When Ti2InC (P63/mmc) is calculated with r2SCAN+SOC, the D(E) averaged from about 0.2 eV below to about 0.2 eV above EF is 0.293 states/eV per atom.
We ran r2SCAN with spin–orbit coupling on LaCoAsN (P4/nmm, no. 129) and found that its orbital moment μL of Co for spins parallel to the c axis is 0.027 Bohr magnetons.
We ran r2SCAN on Sc2NiPt (Fm-3m, no. 225) and found that its C11 is 183 GPa, its C12 is 111 GPa and its C44 is 53.5 GPa.
When Sr2GaSi (P2_1/m, no. 11) is calculated with r2SCAN, the cell volume per atom is 29.4 Å3/atom.
We ran r2SCAN+rVV10 on Pm-3m ScPt3(100) on C2/m Ni3Sn4(001) and found that its W_sep is 3.69 J/m², its minimum interfacial distance is 2.63 Å and its contact potential difference Φ(film) − Φ(substrate) is 0.86 eV.
We ran r2SCAN on Nb3In6Si (P-6m2) and found that its D_calc is 7.91 g/cc, its formation energy ΔEcp relative to the most competing phases is 168 meV/atom, its atomisation energy per atom is 3.93 eV/atom and its D(EF) is 0.55 per eV per atom.
When the H(i) defect in K2Ba10Sb(BO3)6I (I4/mcm, no. 140) is calculated with the study of a defect (r2SCAN, against HSE06's band edges), the defect formation energy for a midgap Fermi level, minimized over the allowed atomic chemical potentials is 0.06 eV.
We ran r2SCAN+rVV10 on CaSb2S4 (C2) and found that its C11 is 55.5 GPa, its C12 is 8.7 GPa, its C13 is 27.8 GPa, its C22 is 48.7 GPa, its C23 is 16.1 GPa and its C33 is 66.3 GPa.